Calculated properties

Compound, Space group, System, Functional, Result
CoPd2, Immm, -, r2SCAN, ΔHf 0.01 eV per atom
Cr7Ni, Im-3m, -, PET-OMat-S (machine-learned potential), V/N 11.5 Å³/atom
CsNaZrCl6, P-31c, -, r²SCAN+rVV10 shifted to the HSE06 gap, RI (long-wavelength limit) 1.65; optical dielectric constant 2.74; n(589 nm) 1.69; optical birefringence (λ → ∞) 0.006; optical anisotropy Δn (589 nm) 0.006; Abbe number (νd) 29
molybdenum monoarsenide, P-6m2, at the lattice parameters of MoP, PET-OMAD-S (machine-learned potential), wavenumber of the lowest-lying optical phonon at the Brillouin zone centre (negative if imaginary) 339.2 cm^-1
Cd4TeSe3, I-42m, -, HSE06, calculated direct band gap 1.43 eV; calculated electronic band gap Eg with SOC included 1.25 eV
PrSbTe, P4/nmm, "gap: HSE06, wavelength: 365, period: 100, width: 30, height: 150", "PBEsol, with independent particles", n_film(365 nm) 3.05; extinction coefficient κ of the film at a wavelength of 365 nm 2.37
ordered VIrGe0.5Si0.5, Pm, -, r²SCAN + SOC, r2SCAN gap with SOC 0.42 eV
ordered Cd0.75Hg0.25S0.5Te0.5, R3m, -, PBEsol, bulk modulus B0 48 GPa
Fe2InSi, P4/mmm, -, WC, density of states within about 0.2 eV of the Fermi energy 0.991 states/eV per atom; Fermi velocity averaged over the Fermi surface 2.431 10⁵ m/s; spin polarization near EF -49.00 %; highest spin magnetic moment among all atomic sites 0.733 Bohr magnetons
La3CoGaS7, P63, -, r2SCAN, total magnetic moment per atom 0.00 μB/atom
Cu3HgMnSbO6, C2, -, r²SCAN+U, ΔHf -1.10 eV per atom
YMg9Au3, C2/m, -, r2SCAN, elastic stiffness C44 49.1 GPa; elastic stiffness C55 24.9 GPa; elastic stiffness C66 27.2 GPa; elastic stiffness C15 3.5 GPa; elastic stiffness C25 -5.3 GPa; elastic stiffness C35 -3.6 GPa
HfZr3Si2, Fmm2, -, r2SCAN, imaginary part of the interband dielectric function at 0.5 eV 42; imaginary part of the interband dielectric function at 0.75 eV 34; imaginary part of the interband dielectric function at 1 eV 32; imaginary part of the interband dielectric function at 1.25 eV 27; imaginary part of the interband dielectric function at 1.5 eV 22; imaginary part of the interband dielectric function at 2 eV 19
EuNiIO6, P312, -, r2SCAN, ε1 at 633 nm 4.2; dielectric loss factor ε″ at 633 nm wavelength 0.24
ordered Mg0.2Cd0.2Zn0.6S, R3m, -, HISS+SOC, calculated bandgap energy 3.37 eV
Mg4Mn9O13, R3m, -, r²SCAN+U, ΔHf -2.29 eV per atom